Calculated properties

We ran r2SCAN on the La-Ru-Ag compound La$_3$RuAg [Pnma] and found that its energy above the convex hull is 0.0 meV atom⁻¹, its energy of cohesion is 4.51 eV per atom, its density of states at the Fermi level is 0.81 per eV per atom, its unenhanced Sommerfeld coefficient γ is 9.55 mJ/(mol K²) and its mass density is 7.00 g/cc.
We ran r2SCAN on the Zr-Rh-Cu compound Zr$_6$Rh$_5$Cu [Immm] and found that its energy above the convex hull is 74 meV atom⁻¹, its energy of cohesion is 6.12 eV per atom, its density of states at the Fermi level is 1.00 per eV per atom, its unenhanced Sommerfeld coefficient γ is 28.3 mJ/(mol K²) and its mass density is 8.84 g/cc.